Computed values

InGaWO6 [P-31c] / r2SCAN / electron density of states mass: 3.1 m_e / effective density of conduction states at 300 K: 1.4e+20 per cm³ / distance to the next conduction band: 0.05 eV / hole mass: 4.1 m_e / hole density of states mass: 15 m_e / effective density of valence states at 300 K: 1.5e+21 per cm³